Computed values

C14H13N3O4S2 (space group P-1)
functional: r2SCAN+rVV10
electron DOS mass mde: 3.6 m₀
electron effective density of states (Nc) at 300 K: 1.7e+20 cm⁻³
energy of the next conduction band above the lowest one: 0.01 eV
valence-band hole effective mass: 3.6 m₀
density-of-states mass md* for holes: 5.2 m₀
effective density of states at the valence band edge at 300 K: 2.9e+20 cm⁻³

KH2PO4 (space group P2_1/c)
functional: DFT (r2SCAN)
electron DOS mass mde: 0.53 m₀
electron effective density of states (Nc) at 300 K: 9.6e+18 cm⁻³
energy of the next conduction band above the lowest one: 0.64 eV
valence-band hole effective mass: 20 m₀
density-of-states mass md* for holes: 19 m₀
effective density of states at the valence band edge at 300 K: 2.1e+21 cm⁻³

pyrite-type SiN2
functional: DFT (r2SCAN)
electron DOS mass mde: 3.0 m₀
electron effective density of states (Nc) at 300 K: 1.3e+20 cm⁻³
energy of the next conduction band above the lowest one: 0.61 eV
valence-band hole effective mass: 0.74 m₀
density-of-states mass md* for holes: 4.0 m₀
effective density of states at the valence band edge at 300 K: 2e+20 cm⁻³

Fe3MnCa4O10 (space group P2_1/c)
functional: r2SCAN+U
electron DOS mass mde: 1.2 m₀
electron effective density of states (Nc) at 300 K: 3.3e+19 cm⁻³
energy offset of the next same-spin conduction band: 0.93 eV
valence-band hole effective mass: 6.8 m₀
density-of-states mass md* for holes: 5.8 m₀
effective density of states at the valence band edge at 300 K: 3.5e+20 cm⁻³

CrEr2S4 (space group Pca2_1)
functional: DFT (r2SCAN)
electron DOS mass mde: 0.73 m₀
electron effective density of states (Nc) at 300 K: 1.6e+19 cm⁻³
energy offset of the next same-spin conduction band: 0.15 eV
valence-band hole effective mass: 2.6 m₀
density-of-states mass md* for holes: 2.6 m₀
effective density of states at the valence band edge at 300 K: 1.1e+20 cm⁻³

Ag2Mn2FeP3O12 (space group C2)
functional: r2SCAN+U
electron DOS mass mde: 8.0 m₀
electron effective density of states (Nc) at 300 K: 5.6e+20 cm⁻³
energy offset of the next same-spin conduction band: 0.00 eV
exchange splitting between the conduction band minima of the two spin channels: 1.40 eV
valence-band hole effective mass: 7.6 m₀
density-of-states mass md* for holes: 5.6 m₀

C14H18ClNO3 (space group P-1)
functional: r2SCAN+rVV10
electron DOS mass mde: 9.2 m₀
electron effective density of states (Nc) at 300 K: 7e+20 cm⁻³
energy of the next conduction band above the lowest one: 0.01 eV
valence-band hole effective mass: 19 m₀
density-of-states mass md* for holes: 9.4 m₀
effective density of states at the valence band edge at 300 K: 7.2e+20 cm⁻³

TaNiCu2O6 (space group P1)
functional: r2SCAN+U
electron DOS mass mde: 9.4 m₀
electron effective density of states (Nc) at 300 K: 7.2e+20 cm⁻³
energy offset of the next same-spin conduction band: 0.05 eV
valence-band hole effective mass: 2.4 m₀
density-of-states mass md* for holes: 9.2 m₀
effective density of states at the valence band edge at 300 K: 7e+20 cm⁻³

C16H12FNO3 (space group P-1)
functional: r2SCAN+rVV10
electron DOS mass mde: 6.5 m₀
electron effective density of states (Nc) at 300 K: 4.2e+20 cm⁻³
energy of the next conduction band above the lowest one: 0.12 eV
valence-band hole effective mass: 17 m₀
density-of-states mass md* for holes: 9.5 m₀
effective density of states at the valence band edge at 300 K: 7.3e+20 cm⁻³

C12H34B12N4 (space group P-1)
functional: r2SCAN+rVV10
electron DOS mass mde: 13 m₀
electron effective density of states (Nc) at 300 K: 1.2e+21 cm⁻³
energy of the next conduction band above the lowest one: 0.00 eV
valence-band hole effective mass: 11 m₀
density-of-states mass md* for holes: 11 m₀
effective density of states at the valence band edge at 300 K: 8.9e+20 cm⁻³

Pr2ZrS5 (space group Pnma)
functional: DFT (r2SCAN)
electron DOS mass mde: 0.65 m₀
electron effective density of states (Nc) at 300 K: 1.3e+19 cm⁻³
energy of the next conduction band above the lowest one: 0.44 eV
valence-band hole effective mass: 0.66 m₀
density-of-states mass md* for holes: 0.64 m₀
effective density of states at the valence band edge at 300 K: 1.3e+19 cm⁻³

AgAcBaS3 (space group Cmcm)
functional: r2SCAN+rVV10
electron DOS mass mde: 0.76 m₀
electron effective density of states (Nc) at 300 K: 1.6e+19 cm⁻³
energy of the next conduction band above the lowest one: 0.40 eV
valence-band hole effective mass: 1.5 m₀
density-of-states mass md* for holes: 2.1 m₀
effective density of states at the valence band edge at 300 K: 7.6e+19 cm⁻³

WTaCsO6 (space group Imma)
functional: DFT (r2SCAN)
electron DOS mass mde: 2.0 m₀
electron effective density of states (Nc) at 300 K: 7.3e+19 cm⁻³
energy of the next conduction band above the lowest one: 0.07 eV
valence-band hole effective mass: 2.3 m₀
density-of-states mass md* for holes: 6.1 m₀
effective density of states at the valence band edge at 300 K: 3.8e+20 cm⁻³

LaRbPo2 (space group R-3m)
functional: r2SCAN+rVV10
electron DOS mass mde: 1.5 m₀
electron effective density of states (Nc) at 300 K: 4.5e+19 cm⁻³
energy of the next conduction band above the lowest one: 0.79 eV
valence-band hole effective mass: 0.68 m₀
density-of-states mass md* for holes: 1.3 m₀
effective density of states at the valence band edge at 300 K: 3.5e+19 cm⁻³

C20H40CuN6O6 (space group P-1)
functional: r2SCAN+rVV10
electron DOS mass mde: 13 m₀
electron effective density of states (Nc) at 300 K: 1.2e+21 cm⁻³
energy offset of the next same-spin conduction band: 1.30 eV
exchange splitting between the conduction band minima of the two spin channels: 1.31 eV
valence-band hole effective mass: 49 m₀
density-of-states mass md* for holes: 10 m₀

TlMgS2O8 (space group R-3)
functional: DFT (r2SCAN)
electron DOS mass mde: 4.1 m₀
electron effective density of states (Nc) at 300 K: 2.1e+20 cm⁻³
valence-band hole effective mass: 5.7 m₀
density-of-states mass md* for holes: 8.6 m₀
effective density of states at the valence band edge at 300 K: 6.4e+20 cm⁻³
E(VB) − E(VB−1) in the spin channel of the valence-band maximum: 0.30 eV

WCsH2Cl8 (space group P-1)
functional: r2SCAN+U+rVV10
electron DOS mass mde: 7.1 m₀
electron effective density of states (Nc) at 300 K: 4.7e+20 cm⁻³
energy offset of the next same-spin conduction band: 0.02 eV
valence-band hole effective mass: 12 m₀
density-of-states mass md* for holes: 7.8 m₀
effective density of states at the valence band edge at 300 K: 5.5e+20 cm⁻³

TlOsHCl6 (space group Cm)
functional: r2SCAN+rVV10
electron DOS mass mde: 9.8 m₀
electron effective density of states (Nc) at 300 K: 7.7e+20 cm⁻³
energy offset of the next same-spin conduction band: 0.11 eV
valence-band hole effective mass: 4.5 m₀
density-of-states mass md* for holes: 4.7 m₀
effective density of states at the valence band edge at 300 K: 2.5e+20 cm⁻³

elpasolite LuNaK2F6
functional: DFT (r2SCAN)
electron DOS mass mde: 0.55 m₀
electron effective density of states (Nc) at 300 K: 1e+19 cm⁻³
energy of the next conduction band above the lowest one: 2.44 eV
VB1–VB2 splitting: 0.00 eV

ScCa2SbO6 (space group C2/m)
functional: DFT (r2SCAN)
electron DOS mass mde: 0.65 m₀
electron effective density of states (Nc) at 300 K: 1.3e+19 cm⁻³
energy of the next conduction band above the lowest one: 1.51 eV
valence-band hole effective mass: 2.1 m₀
density-of-states mass md* for holes: 3.1 m₀
effective density of states at the valence band edge at 300 K: 1.4e+20 cm⁻³

KNa2IrO4 (space group I-4)
functional: DFT (r2SCAN)
electron DOS mass mde: 0.96 m₀
electron effective density of states (Nc) at 300 K: 2.4e+19 cm⁻³
energy offset of the next same-spin conduction band: 4.40 eV
exchange splitting between the conduction band minima of the two spin channels: 0.47 eV
valence-band hole effective mass: 13 m₀
density-of-states mass md* for holes: 11 m₀

Lu5KS8 (space group C2/m)
functional: r2SCAN+rVV10
electron DOS mass mde: 0.75 m₀
electron effective density of states (Nc) at 300 K: 1.6e+19 cm⁻³
energy of the next conduction band above the lowest one: 0.52 eV
valence-band hole effective mass: 0.99 m₀
density-of-states mass md* for holes: 1.4 m₀
effective density of states at the valence band edge at 300 K: 4e+19 cm⁻³

Rb2LiCmI6 (space group Fm-3m)
functional: r2SCAN+rVV10
electron DOS mass mde: 19 m₀
electron effective density of states (Nc) at 300 K: 2e+21 cm⁻³
energy offset of the next same-spin conduction band: 0.09 eV
valence-band hole effective mass: 1.2 m₀
density-of-states mass md* for holes: 5.0 m₀
effective density of states at the valence band edge at 300 K: 2.8e+20 cm⁻³

KRhTe2 (space group R-3m)
functional: r2SCAN+rVV10
electron DOS mass mde: 0.94 m₀
electron effective density of states (Nc) at 300 K: 2.3e+19 cm⁻³
energy of the next conduction band above the lowest one: 1.12 eV
valence-band hole effective mass: 1.5 m₀
density-of-states mass md* for holes: 3.4 m₀
effective density of states at the valence band edge at 300 K: 1.6e+20 cm⁻³